low-temperature GeS2 (space group Fdd2, No. 43), F-for-S substitution, site 16b at 0.09 0.27 0.41; r2SCAN+rVV10 with HSE06 band edges; transition level ε(0/1+) measured from the VBM: 1.79 eV; transition level ε(0/1+) measured down from the CBM: 1.74 eV; transition level ε(1−/0) measured from the VBM: 2.21 eV; transition level ε(1−/0) measured down from the CBM: 1.32 eV
Cd2HgSe2S (space group Cmc21, No. 36), La-for-Hg substitution; HSE; transition level ε(0/1+) measured from the VBM: 1.20 eV; transition level ε(0/1+) measured down from the CBM: 0.00 eV
Cr4BiRbO14 (space group P21/c, No. 14), Rb-on-Bi antisite; HSE (remark: further charges may be stable); transition level ε(2−/0) measured from the VBM: 1.33 eV; transition level ε(2−/0) measured down from the CBM: 2.09 eV
V2O11Se2 (space group C2/c, No. 15), N-for-O substitution, site 8f at 0.24 0.15 0.28; r2SCAN with HSE06 band edges (remark: further charges may be stable); transition level ε(0/1+) measured from the VBM: 2.42 eV; transition level ε(0/1+) measured down from the CBM: 1.32 eV
Al5C3N (space group P63/mmc, No. 194), C-on-N antisite; DD-RSH-CAM (remark: further charges may be stable); transition level ε(1−/0) measured from the VBM: 0.70 eV; transition level ε(1−/0) measured down from the CBM: 1.87 eV
AgPO3 (space group P21/c), interstitial O; HSE (remark: further charges may be stable); transition level ε(1−/0) measured from the VBM: 0.51 eV; transition level ε(1−/0) measured down from the CBM: 3.31 eV; transition level ε(2−/1−) measured from the VBM: 1.67 eV; transition level ε(2−/1−) measured down from the CBM: 2.15 eV
cubic BAs (space group F-43m), Si on As's site next to a vacancy of As; HSE (remark: Si_As–v_As(0) can rearrange into a lower defect; Si_As–v_As(-1) can rearrange into a lower defect); transition level ε(1−/0) measured from the VBM: 1.17 eV; transition level ε(1−/0) measured down from the CBM: 0.66 eV
bixbyite Sc2O3, O-site vacancy; DD-RSH-CAM; transition level ε(1+/2+) measured from the VBM: 4.16 eV; transition level ε(1+/2+) measured down from the CBM: 3.12 eV; transition level ε(0/1+) measured from the VBM: 5.09 eV; transition level ε(0/1+) measured down from the CBM: 2.20 eV; transition level ε(1−/0) measured from the VBM: 6.47 eV; transition level ε(1−/0) measured down from the CBM: 0.81 eV
TiZrO4 (space group P2/c, No. 13), Ti interstitial; DD-RSH-CAM (remark: further charges may be stable); transition level ε(3+/4+) measured from the VBM: 3.64 eV; transition level ε(3+/4+) measured down from the CBM: 1.99 eV; transition level ε(2+/3+) measured from the VBM: 4.07 eV; transition level ε(2+/3+) measured down from the CBM: 1.56 eV
CuZn2GaS4 (space group I-42m), Zn vacancy; r2SCAN with HSE06 band edges (remark: further charges may be stable); transition level ε(2−/1−) measured from the VBM: 0.91 eV; transition level ε(2−/1−) measured down from the CBM: 1.72 eV
NbCu2AgSe4 (space group P-42m, No. 111), Cu-site vacancy; r2SCAN+rVV10 with HSE06 band edges; transition level ε(1−/0) measured from the VBM: 0.17 eV; transition level ε(1−/0) measured down from the CBM: 1.85 eV
zinc-blende CdTe (space group F-43m), As on Te's site next to As on Te's site; r²SCAN (remark: a lower state of As_Te–As_Te(-1) may be missing); transition level ε(2−/1−) measured from the VBM: 0.43 eV
Be2TeSe (space group I-42d, No. 122), As-for-Se substitution; r2SCAN with HSE06 band edges; transition level ε(1−/0) measured from the VBM: 0.73 eV; transition level ε(1−/0) measured down from the CBM: 2.23 eV
ZnCu2SiTeS3 (space group Cm, No. 8), Si-site vacancy; HSE; transition level ε(2−/1−) measured from the VBM: 1.16 eV; transition level ε(2−/1−) measured down from the CBM: 0.69 eV; transition level ε(3−/2−) measured from the VBM: 1.22 eV; transition level ε(3−/2−) measured down from the CBM: 0.63 eV; transition level ε(4−/3−) measured from the VBM: 1.72 eV; transition level ε(4−/3−) measured down from the CBM: 0.13 eV
Zr3HfO8 (space group I-42m, No. 121), N-for-O substitution, site 8i at 0.25 0.25 0.85; r2SCAN with HSE06 band edges (remark: further charges may be stable); transition level ε(1+/3+) measured from the VBM: 1.85 eV; transition level ε(1+/3+) measured down from the CBM: 3.98 eV; transition level ε(1−/1+) measured from the VBM: 2.33 eV; transition level ε(1−/1+) measured down from the CBM: 3.50 eV
WMg3O6 (space group R-3, No. 148), O-site vacancy, site 18f at 0.02 0.2 0.4; DD-RSH-CAM (remark: further charges may be stable); transition level ε(1+/2+) measured from the VBM: 4.74 eV; transition level ε(1+/2+) measured down from the CBM: 1.59 eV; transition level ε(0/1+) measured from the VBM: 5.31 eV; transition level ε(0/1+) measured down from the CBM: 1.02 eV